- Al₄AsP₃ (I4̄2m), +1.2% uniaxial deformation along [001]: DFT (PBEsol) lowest Γ-point phonon frequency excluding acoustic modes (imaginary reported as negative) 120.1 cm^-1, directionally averaged lattice thermal conductivity κL at room temperature 39.46 W m⁻¹ K⁻¹, lattice contribution to the thermal conductivity normal to the c axis at room temperature 40.16 W m⁻¹ K⁻¹, c-axis lattice thermal conductivity at room temperature 38.07 W m⁻¹ K⁻¹, average κL at room temperature (isotopically pure) 39.46 W m⁻¹ K⁻¹
- Zr3GeO8 (I-42m): r2SCANh formation energy per atom -3.30 eV/atom
- GaIrMnV (I4̄m2): r2SCAN meta-GGA asymptotic Curie temperature -1860 K
- amorphous lanthanum-aluminum-oxygen (20 at.% La, 20 at.% Al and 60 at.% O), substitutional C on the O site (C_O), site-averaged: HSE06 hybrid DFT (remark: this method failed its lab check; a learned potential made the glass) charge-state transition level (-1/-2) referenced to the VBM 3.73 eV, charge-state transition level (-1/-2) under the CBM 1.54 eV, charge-state transition level (+1/-1) referenced to the VBM 3.56 eV, charge-state transition level (+1/-1) under the CBM 1.70 eV, charge-state transition level (0/-2) referenced to the VBM 3.60 eV, charge-state transition level (0/-2) under the CBM 1.67 eV
- largely disordered Be₃Sc on an amorphous Al₂O₃ substrate, with 2 interfacial O atoms per nm²: r2SCAN meta-GGA (remark: a learned potential made the glass) Φm of the separated electrode 3.515 eV, unrelaxed work of adhesion 3.198 J/m^2
- Cu₂Ga₃Y₃ (Cmcm): phonons alone in r2SCAN, at 300 K electron mean free path λ at room temperature (r2SCAN) 4.2 nm
- Ta2FeCo (Amm2): r2SCAN meta-GGA cell volume per atom 14.1 Å³ per atom
- marcasite-type RuAs2 (Pnnm), holes: r2SCAN + SOC (remark: The undoped crystal's own electrons and holes change the coefficient by 10 μV/K or more up to 10¹⁸ per cm³ at 600 K and up to 10²⁰ at 900 K, and the second set's often at heavier doping and lower temperature too. Those values hang on the gap, and on giving electrons and holes the same relaxation time. r2SCAN usually makes a gap too narrow. HSE06 gives these bands a gap of 0.97 eV) Seebeck coefficient (1e+18 cm⁻³ doping, 300 K) 552 uV/K, Seebeck coefficient (1e+19 cm⁻³ doping, 300 K) 359 uV/K, Seebeck coefficient (1e+20 cm⁻³ doping, 300 K) 199 uV/K, Seebeck coefficient (1e+21 cm⁻³ doping, 300 K) 101 uV/K